Calculations on orthorhombic ICl3 [#19] with HSE06+D3 yield a total spin moment per formula unit of 0.00 μB.
Calculations on RbBa2CrCl8 [P-1] with r2SCAN+U+rVV10 yield a total magnetic moment per formula unit of 0.00 μB.